First-principles data

The O-vacancy pair (O_F–V_Ca) in cubic calcium difluoride was studied in PBE0 (remark: O_F–v_Ca(-3) may not be converged; O_F–v_Ca can rearrange into a lower defect), where its (2-/3-) thermodynamic transition level above the valence band edge equals 6.63 eV.
I on Te's site in RhGeTe3 in R-3 was studied in r2SCAN+rVV10 with HSE06 band edges, where its (+/0) thermodynamic transition level above the valence band edge equals 0.54 eV, its (+/0) thermodynamic transition level below the conduction band edge equals 0.06 eV, its (0/-) thermodynamic transition level above the valence band edge equals 0.56 eV and its (0/-) thermodynamic transition level below the conduction band edge equals 0.04 eV.